Computed values

When a (110)-oriented Y8Ag2Ga surface in C2/m (9.8 Å slab) is calculated with MACE-MPA-0 (machine-learned potential), the E_surf is 1.02 J/m².
When the (10-11) surface of La7Ti8O24 in R32 is calculated with r²SCAN, the E_surf is 1.16 J/m².